First-principles data

| Crystal | Space group | Case | Functional | Remark | Result |
|---|---|---|---|---|---|
| CdxMg1−xSe (x = 0.629) | F-43m, No. 216 | random alloy | r2SCAN+rVV10 | - | ΔH_mix 1.8 meV atom⁻¹; alloy interaction parameter 0.015 eV per shared site; ρ 4.79 g/cm³; excess volume relative to Vegard's law -0.1 % |
| GexPt1−xTe (x = 0.867) | R3m, No. 160 | random alloy | r2SCAN+rVV10 | - | ΔH_mix 38.1 meV atom⁻¹; alloy interaction parameter 0.660 eV per shared site; ρ 7.05 g/cm³; excess volume relative to Vegard's law -3.0 % |
| ZnSnxGe1−xP2 (x = 0.875) | I-42d, No. 122 | random alloy | r²SCAN | - | ΔH_mix 4.3 meV atom⁻¹; alloy interaction parameter 0.156 eV per shared site; ρ 4.48 g/cm³; excess volume relative to Vegard's law 0.1 % |
| TiC1−xNx (x = 0.5) | Fm-3m, No. 225 | random alloy | r²SCAN | - | ΔH_mix -36.2 meV atom⁻¹; alloy interaction parameter -0.290 eV per shared site; ρ 5.16 g/cm³; excess volume relative to Vegard's law -0.1 % |
| AlxY1−xB2 (x = 0.5) | P6/mmm, No. 191 | random alloy | r²SCAN | The cell didn't keep the structure that is given, since its atoms moved up to 0.9 Å from their sites, so its values are those of a distorted form | ΔH_mix 57.1 meV atom⁻¹; alloy interaction parameter 0.685 eV per shared site; ρ 4.05 g/cm³; excess volume relative to Vegard's law 6.7 % |
| Ni2.25Co0.75B | Pnma, No. 62 | random alloy | r²SCAN | - | ΔH_mix 16.7 meV atom⁻¹; alloy interaction parameter 0.119 eV per shared site; net spin magnetization 0.36 Bohr magnetons per atom; ρ 8.42 g/cm³; excess volume relative to Vegard's law 0.6 % |
| GaP1−xNx (x = 0.031) | F-43m, No. 216 | random alloy | r²SCAN | - | ΔH_mix 18.9 meV atom⁻¹; alloy interaction parameter 1.268 eV per shared site; ρ 4.18 g/cm³; excess volume relative to Vegard's law -0.1 % |
| GaxMo1−xN (x = 0.875) | P63mc, No. 186 | random alloy | r²SCAN | - | ΔH_mix 106.7 meV atom⁻¹; alloy interaction parameter 1.950 eV per shared site; net spin magnetization 0.03 Bohr magnetons per atom; ρ 6.20 g/cm³; excess volume relative to Vegard's law 1.8 % |
| MgxNi1−xS (x = 0.75) | Fm-3m, No. 225 | random alloy | r²SCAN | - | ΔH_mix 39.6 meV atom⁻¹; alloy interaction parameter 0.423 eV per shared site; net spin magnetization 0.00 Bohr magnetons per atom; ρ 3.21 g/cm³; excess volume relative to Vegard's law 0.7 % |
| ZnO1−xTex (x = 0.062) | P63mc, No. 186 | random alloy | r²SCAN | - | ΔH_mix 74.6 meV atom⁻¹; alloy interaction parameter 2.547 eV per shared site; ρ 5.86 g/cm³; excess volume relative to Vegard's law -0.5 % |
| (BixAs1−x)2S3 (x = 0.625) | Pnma, No. 62 | random alloy | r2SCAN+rVV10 | - | ΔH_mix 3.2 meV atom⁻¹; alloy interaction parameter 0.034 eV per shared site; ρ 5.61 g/cm³; excess volume relative to Vegard's law 2.4 % |
| MgW0.9Mo0.1O4 | P2/c | random alloy | r²SCAN | - | ΔH_mix 0.0 meV atom⁻¹; alloy interaction parameter -0.002 eV per shared site; ρ 6.67 g/cm³; excess volume relative to Vegard's law 0.0 % |